DFT (r2SCAN) predicts that amorphous Hf0.7Sn0.3O1.71N0.19 on 4H-SiC (remark: a learned potential made the glass) has a dielectric film density of 7.992 g/cm3 and an insulator ε∞ of 4.220.